When orthorhombic CoLuRbO3 (No. 63) is calculated with r²SCAN+U, the AFM ordering temperature (TN) is 11 K, the TMF is 40 K, the paramagnetic Curie temperature θp is -58 K, the energy width of the spin-wave spectrum is 7.0 meV and the fastest spin-wave speed is 3.2 km s⁻¹.

We ran r²SCAN+rVV10 on monoclinic C14H8Cu2N6O (No. 15) and found that its mean atoms-in-molecules (AIM) charge on Cu is 0.77 e, its mean atoms-in-molecules (AIM) charge on C is 0.42 e, its mean atoms-in-molecules (AIM) charge on O is -1.15 e, its mean atoms-in-molecules (AIM) charge on N is -1.18 e and its mean atoms-in-molecules (AIM) charge on H is 0.11 e.